Calculated properties

[HSE06] NbAlO₄ in Pbcn, No. 60: calculated E_g = 4.25 eV
[HSE06] ErHPo in P6̄m2, No. 187 (remark: 4f levels left out): calculated E_g = 1.98 eV
[HSE06] In₂Se₃ in Imm2, No. 44: calculated E_g = 1.13 eV; vs experiment: In2Se3 (phase not stated): band gap 1.3 eV
[mBEEF] Al₃ZnY₄ in P4/mmm, No. 123: calculated E_g = 0.00 eV
[HSE06] C₁₂H₁₆CuN₄O₄ in P2₁/c, No. 14: calculated E_g = 3.99 eV
[HSE06+D3] ZrSeS₂ in P2₁/m, No. 11: calculated E_g = 1.14 eV
[HSE06] MoZr₄HfN₆ in P3m1, No. 156: calculated E_g = 0.00 eV
[r²SCAN+D3(BJ)] KRb₂Cl₃ in P3̄m1, No. 164: calculated E_g = 5.55 eV
[HSE12s] HgAg₂SiS₂Se₂ in Fmm2, No. 42: calculated E_g = 1.17 eV
[HSE06] CaS₂O₃·6H₂O in P1̄, No. 2: calculated E_g = 5.76 eV
[HSE06] NiCeGe in P6₃/mmc, No. 194: calculated E_g = 0.00 eV
[MN12-SX] InGa5Sb6 in R3: calculated E_g = 0.37 eV
[r²SCANh] SnPtHf in F4̄3m, No. 216: calculated E_g = 1.43 eV
[r2SCAN] BeKCsH₄ in Cmcm, No. 63: calculated E_g = 4.27 eV
[HSE06] VNa₄Se₄ in P4₂/nmc, No. 137: calculated E_g = 1.38 eV
[HSE06] Rb₂GeSe₃ in C2/m, No. 12: calculated E_g = 2.45 eV
[r²SCAN+rVV10] Ba₅P₂OS in Cmc2₁, No. 36: calculated E_g = 0.85 eV
[HSE06] BiLiRb₂Cl₆ in Fm3̄m, No. 225: calculated E_g = 4.53 eV
[HSE06] Li2CuO2F in C2/m: calculated E_g = 2.50 eV
[HSE06] AgPd₃ in Pm3̄m, No. 221, (001) in-plane biaxial strain of -1.5%: calculated E_g = 0.00 eV
[r2SCAN] SnRhSr in P4/nmm, No. 129: calculated E_g = 0.00 eV
[HSE06] SnCa₆O₈ in Fm3̄m, No. 225: calculated E_g = 4.92 eV
[r2SCAN] orthorhombic InLaO₃ in Pnma, No. 62: calculated E_g = 3.50 eV
[r²SCAN+rVV10] Cd₃AsCl₃ in Pnma, No. 62: calculated E_g = 1.93 eV